Computed values

ZnInON in Pmc21
functional: r²SCAN
total-energy difference E(nonpolar reference) − E(polar): 88.3 meV/atom

rhombohedral KIO3 in R3c
functional: r²SCAN
total-energy difference E(nonpolar reference) − E(polar): 237 meV/atom